{"formula": "orthorhombic Y3CmV4O16", "sg": "C222", "xc": "DFT-r2SCAN", "VBM offset between the two spin channels [eV]": 0.80, "opposite-spin CBM relative to the overall CBM [eV]": 0.05}
{"formula": "trigonal Ba3CrPu2O9", "sg": "P3m1", "xc": "r2SCAN+U", "VBM offset between the two spin channels [eV]": 0.01, "opposite-spin CBM relative to the overall CBM [eV]": 0.46}
{"formula": "triclinic BiFe2SnO6", "sg": "P1", "xc": "r2SCAN+U", "VBM offset between the two spin channels [eV]": 0.69, "opposite-spin CBM relative to the overall CBM [eV]": 1.03}
{"formula": "LiInCr4S8", "sg": "F-43m", "xc": "DFT-r2SCAN", "VBM offset between the two spin channels [eV]": 0.28, "opposite-spin CBM relative to the overall CBM [eV]": 0.39}
{"formula": "Cs2CuBr2Cl2", "sg": "Cmce", "xc": "r2SCAN+U+rVV10", "VBM offset between the two spin channels [eV]": 0.26, "opposite-spin CBM relative to the overall CBM [eV]": 3.21}
{"formula": "monoclinic Rb2SrUSe4", "sg": "P2/m", "xc": "r2SCAN+rVV10", "VBM offset between the two spin channels [eV]": 1.04, "opposite-spin CBM relative to the overall CBM [eV]": 0.97}
{"formula": "triclinic C14H28CoN2O16P4", "sg": "P-1", "xc": "r2SCAN+rVV10", "VBM offset between the two spin channels [eV]": 1.05, "opposite-spin CBM relative to the overall CBM [eV]": 1.10}
{"formula": "EuCuCmTe3", "sg": "Cmcm", "xc": "r2SCAN+rVV10", "VBM offset between the two spin channels [eV]": 0.63, "opposite-spin CBM relative to the overall CBM [eV]": 0.01}